Simulation summary

## Ba2ErCu4O8 (Cmmm), (110) face, terminated by CuO over O
r²SCAN results
work function: 4.66 eV

## Ti17Al12 (I-43m)
r²SCAN results
mean Bader basin volume (Ti): 14.0 Å³
mean Bader basin volume (Al): 20.3 Å³

## MoNiAs (P-62m)
PBEsol results
lowest optical phonon at the zone centre (negative if imaginary): 140.0 cm⁻¹
resistivity from phonons at 300 K (in the basal plane): 82.58 μΩ cm
resistivity from phonons at 300 K (along c): 91.41 μΩ cm
electron-phonon coupling constant λ: 0.620
electrons' mean free path at 300 K: 2.707 nm

## Sr4PS2 (Cmcm)
r²SCAN+rVV10 results
elastic constant (C44): 19.2 GPa
elastic constant (C55): 27.1 GPa
elastic constant (C66): 38.4 GPa

## C16H16ClNO4 (Cc)
r²SCAN+rVV10 results
nearest neighbours (H–N): 1.02 Å
nearest neighbours (C–H): 1.08 Å
nearest neighbours (C–O): 1.24 Å
nearest neighbours (C–C): 1.39 Å
nearest neighbours (C–Cl): 1.74 Å

## BaCaTi2O6 (Amm2)
HSE06 results
electronic permittivity: 4.80
lowest optical vibration at Γ: 31 cm⁻¹
highest vibration at Γ, with the longitudinal shift: 849 cm⁻¹

## Sc2Pd (P-62m)
r²SCAN results
unscreened plasma energy of free electrons: 2.44 eV
least unscreened plasma energy over polarisations: 1.60 eV
lowest plasmon: 12.39 eV
sunlight absorbed by an opaque piece: 50 %
daylight through a 10 nm film: 39 %
width of hyperbolic range: 0.00 eV

## sulfur trioxide (P2_1/c), phosphorus substituting for oxygen (site 2 of 3), 1 of 24 replaced
rVV10 results
net spin moment of the cell: 1 μB
largest spin moment on one atom: 0.367 μB

## ordered MoS0.5SeTe0.5 (Cm), nanosheet, 2L
PET-OMat-S+D3(BJ) (machine-learned potential) results
cleavage energy: 0.54 J/m2

## AgIn2AsS2 (I-4m2), arsenic-on-sulfur antisite, in the growth regime where the defect forms most readily
r²SCAN+rVV10 with HSE06 band edges results
remark: further charges may be stable
formation energy with Fermi level in mid gap: 0.62 eV

## Mg2NF (I41/amd)
r²SCAN results
electron effective mass: 0.32 m_e

## Ba5BiI5 (C2/m)
HSE06 results
theoretical band gap with spin-orbit coupling: 0.00 eV

## IrNiIn4 (P4/mmm)
r²SCAN results
formation energy: -0.22 eV/atom

## BeZnSi2As4 (I-4), calculated at 600 K
r²SCAN results
frequency below which heat is carried (50%): 57 cm-1
frequency below which heat is carried (90%): 115 cm-1

## KTlO2 (P6_3/mmc)
AM05 results
remark: doubtful
mean electronic relative permittivity: 4.870
long-wavelength refractive index (mean over directions): 2.207

## C8H8Br2N2OSTe (P-1)
HSE06 results
theoretical band gap: 2.16 eV

## Cu5O2(SeO3)2Cl2 (P2_1/c)
r²SCAN+U results
Neel temperature: 42 K
mean field temperature: 124 K
Curie Weiss temperature: -41 K
magnon bandwidth: 80 meV
fastest magnon speed: 9.4 km/s
slowest magnon speed: 0.43 km/s

## Ca2AgF6 (P-1)
r²SCAN results
isochoric specific heat at 298 K: 0.654 J/(g K)

## K2HgSiS3Se (Cm)
r²SCAN+D3(BJ)-ATM results
remark: doubtful
hole mass (harmonic mean over directions): 1.349 m_e

## Y3Pd12Bi (P4/mmm), (112) surface
r²SCAN results
surface energy: 1.50 J/m2

## HfVBr6 (P-31m)
HSE06 results
theoretical least direct gap: 2.89 eV
theoretical band gap with spin-orbit coupling: 2.84 eV

## ZrTi2C (Cmmm)
r²SCAN results
bulk modulus: 132 GPa

## Ba2MgBi2 (Cmc2_1), oxygen substituting for bismuth, Wyckoff position 4a (0, 0.17, 0.73)
r²SCAN+rVV10 with HSE06 band edges results
unpaired electrons (charge +1): 0.00
unpaired electrons (charge 0): 1

## Sr2CuP2O8 (C2/m), arsenic substituting for phosphorus, 1 of 4 replaced
SOGGA11 results
remark: not the ground state
net spin moment of the cell: 0.000 μB
largest spin moment on one atom: 0.000 μB

## BaEr2Te4 (Pnma)
r²SCAN+rVV10 results
remark: 4f levels left out
energy above hull: 0.0 meV/atom
density: 6.75 g/cm³
formation energy with spin-orbit coupling: -1.806 eV/atom

## C5H10Cl2O2 (Cc)
r²SCAN+rVV10 results
mean Bader charge (C): 0.25 e
mean Bader charge (H): 0.18 e
mean Bader charge (O): -1.21 e
mean Bader charge (Cl): -0.30 e

## α-Al2O3 (R-3c), Ge on Al's site next to La on Al's site
r²SCAN results
metastable transition level above valence band (+1/0): 5.28 eV
metastable transition level above valence band (0/-1): 4.37 eV
metastable transition level above valence band (-1/-2): 6.75 eV

## Pt5InP (P4/mmm)
r²SCAN+rVV10 results
volume: 15.6 Å³/atom

## MnFe3Si8 (P4/mmm)
r²SCAN results
highest mode slope: 4.0 cm-1/GPa
highest mode Gruneisen parameter: 1.39
least Gruneisen parameter of modes from 50 cm-1: -0.5
bulk modulus: 191 GPa

## BaNdGaO4 (P2_12_12_1)
r²SCAN results
rms displacement along one axis at 298 K (Ba): 0.086 Å
rms displacement along one axis at 298 K (Nd): 0.068 Å
rms displacement along one axis at 298 K (Ga): 0.068 Å
rms displacement along one axis at 298 K (O): 0.094 Å

## Y5Ru3 (C2/m)
r²SCAN results
states at the Fermi level: 0.57 per eV per atom

## film of Zr6FeAl2 on SiGe(110)
r²SCAN results
interface energy: -0.51 J/m²